DFT results

DFT-r2SCAN run on Ag2Hg2P2Se7S (space group P1) finished: D_calc = 5.962 g/cc, ⟨dNN⟩ = 2.319 Å, cell parameter a = 6.542 Å, cell parameter along the b axis = 6.744 Å, unit-cell parameter c = 7.978 Å, mean nearest-neighbour distance of S = 2.063 Å
DFT-HSE06 run on low-temperature orthorhombic La2NiO4, O 1s core electrons finished: core-level binding energy referenced to the VBM = 527.30 eV
r2SCAN+U run on BaCo(PO4)2 (space group R-3) finished: mean Co spin moment together with the spin it induces in its surroundings = 1 μ_B
DFT-PBEsol run on rhombohedral Mg7Se5Te2 (space group R3m) finished: formation enthalpy = -1.08 eV atom⁻¹